First-principles data

Fe4C in I4/mmm; DFT-r2SCAN; largest atom-resolved magnetic moment: 2.66 μB; net magnetization: 2.29 T; Fermi-level spin polarization magnitude: 21 %; ferromagnetic stabilization energy relative to the lowest competing magnetic order: 169 meV per magnetic atom